| formula | space group | theory | remark | net moment [μB per formula unit] |
|---|---|---|---|---|
| Co5Fe | Cm, No. 8 | r2SCAN meta-GGA | another spin order may be lower | 11.14 |